Computed values

TlGaTe2 (I4/mcm) was studied in Boltzmann equation in r2SCAN, where its mean relative phonon linewidth at 300 K (r2SCAN) equals 17.3 %. Within Boltzmann equation in r2SCAN, Ru5Os4Ga3Al3Si9 (P-1) (temperature: 300) is found to have a mean relative phonon linewidth at 300 K (r2SCAN) of 1.1 % and a r2SCAN BTE coherent share of κ_lat at 300 K of 8.63 %. orthorhombic Sr₂AgCoN₂ (Pmmm) was studied in Boltzmann equation in r2SCAN, where its mean relative phonon linewidth at 300 K (r2SCAN) equals 2.2 %.